Calculated properties

crystal; method; result
TaC/HfO2 (2.5 nm)/SiO2 (0.5 nm) stack with 1 Sc in the cap plane, 3 C in the O plane and 2 W in the contact plane; VASP (PBE); "threshold gate voltage 0.515 V; log10 of the gate leakage J_leak -7.16 A/cm²; channel carrier density ns 2.74 10¹²/cm²; effective work function (EWF) 4.72 eV"
ZrN on 1.8 nm HfO2 and 0.82 nm SiO2, cap plane with 1 Al and 1 Y; our DFT code (LDA); "threshold gate voltage -0.668 V; channel carrier density ns 20.7 10¹²/cm²; effective work function (EWF) 3.54 eV; ideal work of separation 5.51 J m⁻²"